{"compound": "VWS2Se2", "space_group": "P-6m2", "method": "rVV10", "unit-cell volume (Z = 1) [Å³]": 117.5}